Computed values

Crystal & Space group & Method & Result \\
\hline
Zn$_6$S$_2$TeSe$_3$ & P1, triclinic & DFT-PBEsol & cell volume 265.0 Å³; number of formula units Z 1; volume per atom 22.08 Å³ \\
AgBiOSe & P4/nmm & DFT-r2SCAN & unit-cell volume (Z = 2) 152.8 Å³ \\
NbCr$_2$RuC$_2$ & P4mm, tetragonal & DFT-PBE & unit cell volume (Z = 1) 67.60 Å³ \\
Hg$_2$HfCl$_6$ & C2/m, monoclinic & HSE06+D3 & cell volume V (18 atoms) 527.2 Å³ \\
LiSbS$_2$ & R$\bar{3}$m, rhombohedral & PET-OMat-S+D3(BJ) (machine-learned potential) & cell volume V (hexagonal axes) 233.5 Å³; number of atoms in the cell 12 \\
MgVO$_3$ & Pnma, orthorhombic & DFT-r2SCAN & conventional cell volume (Z = 4) 227.4 Å³ \\
SnPb$_2$O$_6$ & C2/m, monoclinic & SevenNet-0 (machine-learned potential) & unit cell volume 244.9 Å³; number of formula units Z 2 \\
stannite Cu$_2$CdSiTe$_4$ & - & PET-OMAD-S (machine-learned potential) & volume of the unit cell (Z = 2) 439.4 Å³ \\
TlIn$_3$P$_2$Bi$_2$ & C2, monoclinic & MACE-MPA-0 (machine-learned potential) & unit-cell volume (16 atoms) 524.9 Å³ \\
GaAl4P2Sb3 & R3m & PET-MAD-S 1.6 (machine-learned potential) & unit cell volume (hexagonal axes) 767.1 Å³; number of formula units Z 3 \\
Ni$_3$B & Pnma, orthorhombic & PET-OMat-S (machine-learned potential) & conventional cell volume 150.1 Å³; number of atoms in the cell 16; volume per atom 9.384 Å³ \\
PbFCl & F$\bar{4}$3m, cubic & DFT-r2SCAN & volume of the conventional unit cell 279.7 Å³; number of atoms in the cell 12 \\
Ga$_2$AlB$_2$As$_5$ & Cm, monoclinic & DFT-HSE06 & conventional cell volume (20 atoms) 376.4 Å³; volume per atom 18.82 Å³ \\
HfFeB4 & Cmmm & DFT-PBEsol & volume of the conventional unit cell (Z = 4) 202.8 Å³; volume per atom 8.450 Å³ \\
KCN & Pmmn, orthorhombic & DFT-r2SCAN & unit-cell volume (Z = 2) 135.4 Å³; volume per atom 22.57 Å³ \\
Fe10CoPd & C2/m & EAM (force field) & volume of the conventional unit cell (Z = 2) 284.6 Å³ \\